When Ga(NH<sub>3</sub>)F<sub>3</sub> (#39) is calculated with r2SCAN+rVV10 and r2SCAN, the average ion-clamped dielectric constant is 2.29. When calcium pyroantimonate (#227) is calculated with r²SCAN, the average ion-clamped dielectric constant is 3.92.